Computed values

Calculations on tetragonal CsAgMgTe2 [I-4m2] with PET-OMat-S (machine-learned potential) yield a unit cell volume (Z = 2) of 347.4 Å³.